First-principles data

We ran r²SCAN on Pd₂CuIn in Fm-3m, cubic and found that its volume of the unit cell is 245.4 Å³ and its number of atoms in the cell is 16.